First-principles data

We ran PBEsol+DMFT on cubic MgCoSb in F-43m and found that its linear specific heat coefficient γ is 9.972 mJ/(mol K²).